With r2SCAN+rVV10, we obtain for La₄RuSeS₂ (#10) a unit cell volume (Z = 1) of 214.1 Å³.